| formula | symmetry | functional | remark | result | expt. |
|---|---|---|---|---|---|
| tetragonal Ir2Mg2Sc | I4/mmm | r²SCAN | - | crystallographic density Dx 9.60 g/cm^3; decomposition energy ΔEd (compound minus competing phases) 15 meV per atom; atomisation energy per atom 5.00 eV per atom; electronic density of states at the Fermi level N(EF) 0.33 per eV per atom | - |
| tetragonal WTa2 | P4/nmm | r²SCAN | - | crystallographic density Dx 17.54 g/cm^3; avg. NN distance rNN 2.800 angstrom; unit cell dimension a 3.231 angstrom; cell parameter along the c axis 9.898 angstrom; mean distance d_avg of the 14 nearest atoms from the W site 2.976 angstrom | - |
| orthorhombic AuAgLa4Mg6 | Fmm2 | r²SCAN | - | crystallographic density Dx 5.168 g/cm^3; avg. NN distance rNN 3.078 angstrom; unit cell dimension a 6.966 angstrom; unit-cell parameter b 10.34 angstrom; cell parameter along the c axis 17.95 angstrom; mean distance d_avg of the 11 nearest atoms from the Au site 3.276 angstrom | - |
| cubic PtNiTa6 | Pm-3 | r²SCAN | - | crystallographic density Dx 16.60 g/cm^3; avg. NN distance rNN 2.625 angstrom; unit cell dimension a 5.117 angstrom; mean distance d_avg of the 14 nearest atoms from the Ta site 2.973 angstrom | - |
| Cs2FeO4 | Pnma | r2SCAN+U | - | crystallographic density Dx 4.36 g/cm^3; decomposition energy ΔEd (compound minus competing phases) 45 meV per atom | - |
| tetragonal ZnK2O2 | I4/mmm | HSE | - | crystallographic density Dx 2.822 g/cm^3; avg. NN distance rNN 2.124 angstrom; unit cell dimension a 3.936 angstrom; cell parameter along the c axis 13.34 angstrom; mean distance d_avg of the 5 nearest atoms from the K site 2.795 angstrom | ZnK2O2 (orthorhombic, Ibam): density 3.36 g/cm³ |
| monoclinic Cd11MoAs24 | P2 | r2SCAN+rVV10 | - | crystallographic density Dx 5.84 g/cm^3; decomposition energy ΔEd (compound minus competing phases) 86 meV per atom; atomisation energy per atom 2.67 eV per atom | - |
| orthorhombic tungsten(V) oxide | Pmma | r2SCAN+U | - | crystallographic density Dx 7.91 g/cm^3; decomposition energy ΔEd (compound minus competing phases) 58 meV per atom; electronic density of states at the Fermi level N(EF) 0.10 per eV per atom | - |
| monoclinic SnBi2F8 | C2/m | r²SCAN | elastically unstable | crystallographic density Dx 7.21 g/cm^3 | - |
| Ca4Ir2RuPtN4 | Fmmm | r²SCAN | - | crystallographic density Dx 7.489 g/cm^3; avg. NN distance rNN 2.097 angstrom; unit cell dimension a 7.454 angstrom; unit-cell parameter b 7.526 angstrom; cell parameter along the c axis 14.18 angstrom; mean distance d_avg of the 2 nearest atoms from the Ru site 1.816 angstrom | - |
| rhombohedral Co6Nb4Ta3 | R-3m | r²SCAN | - | crystallographic density Dx 11.3 g/cm^3 | - |
| hexagonal CuSb | P63/mmc | r2SCAN+rVV10 | - | crystallographic density Dx 8.10 g/cm^3; decomposition energy ΔEd (compound minus competing phases) 31 meV per atom; atomisation energy per atom 3.43 eV per atom; electronic density of states at the Fermi level N(EF) 0.44 per eV per atom | - |
| a-Fe68Ga12Zr6B14 (at.%) | - | r²SCAN | a learned potential made the glass | dens. 7.416 g/cm^3; formation energy relative to the pure elements -0.029 eV per atom | - |
| monoclinic Ca2Pb2IBr7 | Cm | r2SCAN+D3(BJ) | - | crystallographic density Dx 4.621 g/cm^3; avg. NN distance rNN 2.944 angstrom; unit cell dimension a 12.89 angstrom; unit-cell parameter b 8.673 angstrom; cell parameter along the c axis 9.946 angstrom; lattice angle β of the conventional cell 130.3 deg | - |
| triclinic C6H4N6Se2 | P-1 | r2SCAN+D4 | - | crystallographic density Dx 2.60 g/cm^3; decomposition energy ΔEd (compound minus competing phases) 280 meV per atom; electronic density of states at the Fermi level N(EF) 0.10 per eV per atom | - |
| tetragonal Zn2CdMg2O5 | I-4m2 | GGA-PBEsol | - | crystallographic density Dx 4.883 g/cm^3; avg. NN distance rNN 1.998 angstrom; unit cell dimension a 3.300 angstrom; cell parameter along the c axis 23.22 angstrom; mean distance d_avg of the 4 nearest atoms from the O site 2.020 angstrom | - |
| orthorhombic Ti6FeGeO16 | Pmmn | r2SCAN+U | - | crystallographic density Dx 4.52 g/cm^3; decomposition energy ΔEd (compound minus competing phases) 48 meV per atom | - |
| tetragonal Mn2YSi2 | I4/mmm | r²SCAN | - | crystallographic density Dx 5.36 g/cm^3; decomposition energy ΔEd (compound minus competing phases) -49 meV per atom; atomisation energy per atom 4.61 eV per atom; electronic density of states at the Fermi level N(EF) 0.38 per eV per atom | density 5.18 g/cm³ (ThCr2Si2 type, powder, 293 K, from lattice constants, neutron diffraction) |
| orthorhombic Zn3Ag2SiAs4 | Pmma | r²SCAN | - | crystallographic density Dx 6.01 g/cm^3; decomposition energy ΔEd (compound minus competing phases) 55 meV per atom; atomisation energy per atom 2.78 eV per atom; electronic density of states at the Fermi level N(EF) 0.12 per eV per atom | - |
| melt-quenched amorphous (SiO2)0.443(CaO)0.42(B2O3)0.136 | - | r2SCAN+rVV10 | a learned potential made the glass | dens. 2.688 g/cm^3; Young's modulus E 67.720 GPa; average cation coordination 4.684; average bond length 1.982 angstrom; formation energy relative to the pure elements -3.056 eV per atom | - |
| tetragonal Ag2Mo3Si5 | P4/nmm | r²SCAN | - | crystallographic density Dx 7.40 g/cm^3; decomposition energy ΔEd (compound minus competing phases) 207 meV per atom; atomisation energy per atom 4.76 eV per atom; electronic density of states at the Fermi level N(EF) 0.53 per eV per atom | - |
| orthorhombic RbMnO2Cl3 | Pcca | r2SCAN+U+rVV10 | - | crystallographic density Dx 2.86 g/cm^3 | - |
| rhombohedral Al4PdSi | R-3m | r²SCAN | - | crystallographic density Dx 3.847 g/cm^3; avg. NN distance rNN 2.516 angstrom; unit cell dimension a 4.222 angstrom; cell parameter along the c axis 20.34 angstrom; mean distance d_avg of the 8 nearest atoms from the Pd site 2.526 angstrom | - |
| Ta3Sb | Pm-3n | r2SCAN+rVV10 | - | crystallographic density Dx 15.22 g/cm^3; decomposition energy ΔEd (compound minus competing phases) -19 meV per atom; atomisation energy per atom 7.14 eV per atom; electronic density of states at the Fermi level N(EF) 0.29 per eV per atom | - |